Simulation summary

Crystal & Space group & Case & Functional & Result \\
\hline
InAsS$_{4}$ & I-4 & sulfur vacancy & DFT-HSE06 & E(2+/+) - E$_{VBM}$ 0.59 eV; E$_{CBM}$ - E(2+/+) 2.35 eV; E(+/0) - E$_{VBM}$ 0.67 eV; E$_{CBM}$ - E(+/0) 2.27 eV; E(0/−) - E$_{VBM}$ 2.30 eV; E$_{CBM}$ - E(0/−) 0.64 eV \\
Rb2BaTa2O7 & I4/mmm & - & r2SCAN shifted to the HSE06 gap & absorption threshold for vertical transitions at α = 1 μm⁻¹ 4.70 eV; calculated blueshift of the absorption onset from the bandgap 1.11 eV; absorption threshold for vertical transitions at α = 10 μm⁻¹ 4.87 eV; α$_{dir}$(589 nm) 0.00 per μm; theoretical maximum power conversion efficiency of a 0.5 μm thick solar cell from direct absorption 0.0 % \\
yttrium platinum silicide (Y$_{2}$Pt$_{3}$Si$_{5}$) & Ibam & - & DFT-r2SCAN & calculated band gap in the presence of spin-orbit coupling 0.00 eV \\
La-Y-Mg-Ag compound LaYMg$_{2}$Ag$_{4}$ & R-3m & - & DFT-r2SCAN & ε″ (interband, 0.5 eV) 49; ε″ (interband, 0.75 eV) 24; ε″ (interband, 1 eV) 19; ε″ (interband, 1.25 eV) 16; ε″ (interband, 1.5 eV) 16; ε″ (interband, 2 eV) 11 \\
AlSbSiO$_{6}$ & P2$_{1}$2$_{1}$2$_{1}$ & - & r2SCAN+rVV10 & average volume per atom 10.1 Å³ per atom \\
Pd2CuSi4 & R-3m & - & r2SCAN with the coupling to phonons & electronic heat capacity coefficient calculated with r2SCAN, after any correction for spin-orbit interaction 9.82 mJ/(mol K²) \\
CoSbAsO6 & P-31c & - & r2SCAN+U & E(VB) − E(VB−1) in the spin channel of the valence-band maximum 0.00 eV \\
potassium actinium plutonium sulfide (K$_{3}$AcPu$_{2}$S$_{6}$) & C2/m & - & r2SCAN+rVV10 & electron mass parallel to the a-axis 6.3 mₑ; electron effective mass along the b axis 8.1 mₑ \\